crystal  symmetry  functional  result
Ba2TiPbO6  #123  r2SCAN  conventional cell volume 142.5 Å³; number of formula units Z 1
La2AuZnSi2  #187  r2SCAN  unit-cell volume (6 atoms) 139.0 Å³
VRuCoGa  F-43m  SevenNet-l3i5 (machine-learned potential)  unit cell volume 207.1 Å³; number of formula units Z 4; volume per atom 12.95 Å³
Ge3Si  P63mc  PBE  unit cell volume 183.5 Å³; number of formula units Z 2; volume per atom 22.94 Å³
hcp Cu  -  PBE  cell volume 24.01 Å³; number of atoms in the cell 2; volume per atom 12.01 Å³
Mg6Pd2Al  #164  r2SCAN  unit cell volume 162.0 Å³; number of formula units Z 1
Cr2Te3  P-31c  CHGNet 0.3.0 (machine-learned potential)  volume of the conventional unit cell (20 atoms) 515.7 Å³
BeWO4  #216  r2SCAN  unit cell volume 479.1 Å³; number of formula units Z 4
K2SnPbF6  Pm  PET-MAD-S 1.6+D3(BJ) (machine-learned potential)  cell volume 197.1 Å³; number of atoms in the cell 10; volume per atom 19.71 Å³
Li3YNiSi2  #129  PBE  volume of the conventional unit cell 242.5 Å³; number of atoms in the cell 14
BaCu2ThTe4  #12  HSEsol  unit-cell volume 492.8 Å³; number of atoms in the cell 16
Cr2SnSe5  #36  r2SCAN+U+rVV10  unit-cell volume (64 atoms) 1459 Å³
BaCuSbTe3  #11  HSE06  cell volume 393.6 Å³; number of atoms in the cell 12
CuInS2  #62  r2SCAN  unit cell volume 312.5 Å³; number of atoms in the cell 16
CaAuSi  #187  r2SCAN  conventional cell volume 63.90 Å³; number of atoms in the cell 3; volume per atom 21.30 Å³
CoFe  #166  optB88-vdW  unit-cell volume (hexagonal axes) 67.39 Å³; number of atoms in the cell 6